Calculated properties

Calculations on yttrium iron silicide (Y3Fe2Si4) in C2/m, monoclinic with r2SCAN yield an energy above hull of 66 meV/atom, a cohesive energy of 5.14 eV/atom, a states at Fermi level of 0.38 per eV per atom, an unenhanced Sommerfeld coefficient of 8.01 mJ/(mol K²) and a density of 4.96 g/cm³.